Simulation summary

At the SevenNet-0 (machine-learned potential) level, ordered Sr0.5Ca0.5RhO3 [C2/m] (remark: without LO-TO splitting) shows an ω_max(Γ) of 569 1/cm.
According to rVV10, Sb4TeSe3Cl4 [P3m1] (remark: without LO-TO splitting) has an ω_max(Γ) of 205 1/cm.